DFT results

ordered Mg0.5Cd0.5S (P3m1, trigonal) | PBE+D3(BJ) | calculated Eg (direct): 2.005 eV